DFT results

[Stillinger-Weber (force field)] ordered Cd0.4Zn0.6S0.4Te0.6 (space group R3m), at 1.5 GPa: lowest optical phonon frequency at Γ (imaginary shown as negative) = 36.25 1/cm
[r2SCAN with HSE06 band edges] Pt2Si on InP(110) (remark: this method failed a lab check: a barrier's change between two contacts on one III–V crystal; this method failed a lab check: a barrier's change between two nitrides or other such compounds on Si or Ge): barrier height Φ_Bn = 0.292 eV, barrier height Φ_Bp = 1.04 eV
[r2SCAN] clinopyroxene CaZnGe2O6 (space group C2/c), (110) surface, ending in O over ZnO: computed surface electronic gap = 3.11 eV
[r2SCAN] U2Co6Al19 (space group C2/m): highest spin moment in any atom-centred sphere = 2.38 μB
[r2SCAN] Zn4Ga7Al (space group P-3m1): hyperbolic window width = 0.00 eV, average interband contribution to Im(ε) in the 800–2500 nm range = 55
[r2SCAN] BeIn2S4 (space group I-42m), evaluated at temperature T = 600 K: median MFP of heat-carrying phonons = 98 nm, median speed of heat-carrying phonons = 2.6 km/s, median τ of heat-carrying phonons = 33 ps
[EAM (force field)] Co2AgNi (space group P4/mmm): volume = 13 A^3/atom
[r2SCAN] UNH (space group R-3m): average Bader charge of U = 2.19 e, average Bader charge of N = -1.57 e, average Bader charge of H = -0.62 e